Within DFT-r2SCAN, Ru2CaBa3Se9 (space group P-3m1) is found to have a volume of the conventional unit cell (15 atoms) of 404.4 Å³.

Within DFT-r2SCAN, In4AsSb3 (space group Fmm2) is found to have a volume of the conventional unit cell (32 atoms) of 1072 Å³ and a volume per atom of 33.49 Å³.

AgAu3Sn3 (space group R-3) was studied in DFT-r2SCAN, where its volume of the conventional unit cell (hexagonal axes) equals 993.7 Å³ and its number of atoms in the cell equals 42.

WTa5 (space group Cmmm) was studied in DFT-r2SCAN, where its volume of the conventional unit cell (12 atoms) equals 211.6 Å³.